Calculated properties

When LaYMg6 [P-6m2] is calculated with r2SCAN, the real part of the dielectric function at 633 nm is -11 and the optical dielectric constant (imaginary part, 633 nm) is 20. We ran r2SCAN on hexagonal In3Pt2PdMg3 [P-62m] and found that its real part of the dielectric function at 633 nm is -17 and its optical dielectric constant (imaginary part, 633 nm) is 17.